Computed values

| crystal | symmetry | functional | contrast of the mask's dense lines [%] | mask's difference in best focus between two pitches [nm] |
|---|---|---|---|---|
| RhZrMg | P4/nmm | Meep, on r2SCAN | 92.8 | 11.3 |
| BeRe8Ca2B7 | Cm | Meep, on r2SCAN | 95.6 | 5.9 |